Computed values

1. Cu3Se2 in R32: GGA-PBEsol conventional cell volume (hexagonal axes) 242.8 Å³, number of atoms in the cell 15
2. Cu3Sr in No. 166: PET-OMat-S (machine-learned potential) conventional cell volume (hexagonal axes, Z = 3) 240.1 Å³
3. AuTh2Sb3 in No. 115: r²SCAN conventional cell volume 171.1 Å³, number of atoms in the cell 6
4. MgAlCm3S7 in No. 173: r²SCAN conventional cell volume (24 atoms) 522.0 Å³
5. Nb4TiZr3O12N4 in No. 1: HSE conventional cell volume 261.4 Å³, number of formula units Z 1
6. ThY2 in No. 166: r²SCAN conventional cell volume (hexagonal axes) 292.2 Å³, number of formula units Z 3, volume per atom 32.47 Å³
7. Au3Ba6Sb2As in No. 15: HSE conventional cell volume (Z = 4) 1639 Å³
8. Al3InAs2Sb2 in No. 8: GGA-PBEsol conventional cell volume 435.3 Å³, number of formula units Z 2
9. UCa2As2O10 in No. 12: GGA-PBEsol conventional cell volume 410.4 Å³, number of formula units Z 2
10. PtAg in No. 123: LAK conventional cell volume 35.03 Å³, number of formula units Z 1, volume per atom 17.52 Å³
11. Zn3Ca2SSe4 in No. 160: SevenNet-0 (machine-learned potential) conventional cell volume (hexagonal axes) 820.0 Å³, number of atoms in the cell 30
12. tin(IV) oxide in No. 61: GGA-PBEsol conventional cell volume (Z = 8) 305.5 Å³